Calculated properties

Task: estimate the r2SCAN+rVV10 result for tetragonal Bi2OS2(001)/tetragonal AgAuF4(100).
Answer: work of separation 0.57 J/m^2, shortest interatomic distance across the interface 2.59 Å and interfacial dipole -0.99 eV

Q: What does r2SCAN+rVV10 give for cubic CoCr2O4(111)/hexagonal WSe2(0001)?
A: The work of separation is 0.313 J/m^2, the shortest interatomic distance across the interface is 2.65 Å and the interfacial dipole is 0.498 eV.

Q: What does r2SCAN+rVV10 give for tetragonal Pt2Si(101)/rhombohedral Bi(01-12), lattice match 4?
A: The work of separation is 1.50 J/m^2, the shortest interatomic distance across the interface is 2.77 Å and the contact potential across the interface is 0.873 eV.

Q: What does r2SCAN+rVV10 give for hexagonal Si3N4(0001)/trigonal SnSe2(0001)?
A: The work of separation is 0.99 J/m^2, the shortest interatomic distance across the interface is 1.93 Å and the interfacial dipole is 0.07 eV.

Q: What does r2SCAN+rVV10 give for cubic Cr(100)/tetragonal Cu2CdSnTe4(001) (remark: this method failed a lab check: work of separation)?
A: The work of separation is 1.95 J/m^2.

Task: estimate the r2SCAN+rVV10 result for cubic CoGa(110)/cubic InP(110) (remark: this method failed a lab check: work of separation).
Answer: work of separation 1.79 J/m^2

Q: What does r2SCAN+rVV10 give for Pm-3m Cu3Au(100) on Fm-3m LuN(100) (remark: this method failed a lab check: work of separation)?
A: The work of separation is 1.88 J/m^2.

Q: What does r2SCAN+rVV10 give for orthorhombic BiInO3(100)/tetragonal SnO2(100)?
A: The work of separation is 1.72 J/m^2, the shortest interatomic distance across the interface is 2.04 Å and the interfacial dipole is -1.11 eV.

Q: What does r2SCAN+rVV10 give for the Ru(0001)/HfGeO4(001) interface (remark: this method failed a lab check: a work of adhesion's change between two substrates)?
A: The work of separation is 1.70 J/m^2, the work of adhesion Wad (at most 2γ_metal) is 1.70 J/m^2 and the θc is 118 °.

Task: estimate the r2SCAN+rVV10 result for monoclinic ZrO2(11-1)/tetragonal Ag2BaGeS4(001).
Answer: work of separation 0.61 J/m^2, shortest interatomic distance across the interface 2.33 Å and interfacial dipole -0.01 eV

Task: estimate the r2SCAN+rVV10 result for cubic SrCl2(110)/monoclinic LaVO4(001).
Answer: work of separation 0.775 J/m^2, shortest interatomic distance across the interface 2.43 Å and interfacial dipole -0.796 eV

Task: estimate the r2SCAN+rVV10 result for cubic NbIr3(110)/monoclinic Ta2Se3(10-1).
Answer: work of separation 2.00 J/m^2, shortest interatomic distance across the interface 2.35 Å and contact potential across the interface -0.00293 eV

Q: What does r2SCAN+rVV10 give for hexagonal Ho(0001)/tetragonal W5Si3(110)?
A: The work of separation is 3.65 J/m^2, the shortest interatomic distance across the interface is 2.83 Å and the contact potential across the interface is -1.33 eV.

Task: estimate the r2SCAN+rVV10 result for orthorhombic LaYO3(100)/cubic Cu2O(110).
Answer: work of separation 1.54 J/m^2, shortest interatomic distance across the interface 1.79 Å and interfacial dipole -1.08 eV

Q: What does r2SCAN+rVV10 give for F-43m ZnS(110) on R-3m GeSb2Te4(0001)?
A: The work of separation is 0.27 J/m^2, the shortest interatomic distance across the interface is 3.40 Å and the interfacial dipole is 0.29 eV.

Q: What does r2SCAN+rVV10 give for Al3Sc(111) on MgWO4(010) (wolframite structure) (remark: this method failed its lab check)?
A: The work of separation is 0.73 J/m^2, the work of adhesion Wad (at most 2γ_metal) is 0.73 J/m^2 and the θc is 121 °.